With r²SCAN, we obtain for CsVN2 (C2/c) a r2SCAN phonon thermal conductivity in the a direction at 300 K from Boltzmann transport theory of 4.59 W/m·K, a b-axis lattice thermal conductivity at 300 K from the Boltzmann transport equation with r2SCAN of 1.02 W/m·K, a phonon thermal conductivity along the c axis at 300 K from r2SCAN Boltzmann transport calculations of 30.29 W/m·K, a mean free path above which phonons carry half of the heat at 300 K (Boltzmann transport, r²SCAN) of 19.2 nm, a direction-averaged phonon thermal conductivity of the isotopically pure crystal at 300 K from the Boltzmann transport equation with r2SCAN of 10.79 W/m·K and a r2SCAN BTE 4ph share of heat-carrying phonon scattering at T = 300 K of 21.3 %.